Computed values

| crystal | space group | theory | result |
|---|---|---|---|
| Na2CdSnCl6 | No. 146 | DFT (PBEsol) | unit cell volume (hexagonal axes) 776.8 Å³; number of formula units Z 3 |
| CsHg2Br5 | P21/m | r²SCAN+rVV10 | unit cell volume 539.4 Å³; number of atoms in the cell 16 |
| Zr6SnGeSi2 | Amm2 | DFT (PBEsol) | unit cell volume (20 atoms) 387.5 Å³; volume per atom 19.37 Å³ |
| cubic double perovskite Sr2CaWO6 | - | DFT (PBEsol) | unit cell volume 555.2 Å³; number of formula units Z 4 |
| TcH6F12 | No. 148 | r²SCAN+rVV10 | unit cell volume (hexagonal axes) 607.1 Å³; number of formula units Z 3 |
| La4In2O | I4/mmm | DFT (r2SCAN) | unit cell volume (Z = 2) 424.0 Å³ |
| RhNiAl2 | No. 51 | DFT (r2SCAN) | unit cell volume 100.5 Å³; number of atoms in the cell 8 |
| EuBe2Ge2 | No. 129 | DFT (r2SCAN) | unit cell volume 162.5 Å³; number of atoms in the cell 10 |
| Mg2Pt3O8 | R-3m | DFT (r2SCAN) | unit cell volume (hexagonal axes) 457.9 Å³; number of atoms in the cell 39 |
| Ba2Be2O3Te | No. 155 | hybrid DFT (HSE06) | unit cell volume (hexagonal axes) 508.3 Å³; number of atoms in the cell 24 |
| AGSe | No. 84 | DFT (PBEsol) | unit cell volume (8 atoms) 237.1 Å³; volume per atom 29.64 Å³ |
| Ba2TcO4 | No. 12 | hybrid DFT (HSE06) | unit cell volume (28 atoms) 530.3 Å³ |
| orthorhombic lanthanum gallate | No. 62 | DFT (r2SCAN) | unit cell volume 236.4 Å³; number of formula units Z 4; volume per atom 11.82 Å³ |
| AgCuHgPbTe4 | No. 82 | PET-OMat-S (machine-learned potential) | unit cell volume 541.6 Å³; number of atoms in the cell 16 |
| Nb5VMoMn | Amm2 | SevenNet-0 (machine-learned potential) | unit cell volume (Z = 2) 263.1 Å³ |
| Ta3Ga2 | No. 127 | r²SCAN+rVV10 | unit cell volume (Z = 2) 162.9 Å³; volume per atom 16.29 Å³ |